Simulation summary

| crystal | space group | case | method | result |
|---|---|---|---|---|
| hexagonal NaZnP | P-6m2 | element: Na | r2SCAN, harmonic | softest optical mode frequency at the Γ point (r2SCAN, negative for an unstable mode) 116 cm⁻¹; highest zone-centre mode frequency from r²SCAN, neglecting LO–TO splitting 349 cm⁻¹; lowest phonon frequency at cell-doubling wave vectors from r2SCAN (negative values denote imaginary modes) 35 cm⁻¹; frequency of the most unstable phonon mode from r2SCAN (negative, or 0 if all modes are stable) 0 cm⁻¹; highest phonon frequency calculated with r2SCAN 393 cm⁻¹; r²SCAN mean phonon frequency 177 cm⁻¹ |
| monoclinic Rb5Co2S6 | C2/m | - | r2SCAN | mass density 2.92 g/cm³; formation energy with respect to competing phases 38 meV/atom; crystal binding energy relative to isolated atoms 3.34 eV per atom |